DFT results

Crystal, Symmetry, Theory, Resistivity at 300 K of a square wire 8 nm wide [μΩ cm]
AuCu3-type Tl3Y, -, DFT (PBEsol), 30.6
OsLaN2, P4/mmm, DFT (PBEsol), 10.7
La3SiH4, P4/mmm, DFT (PBEsol), 75.3
SrPdSi, P213, DFT (PBEsol), 70.6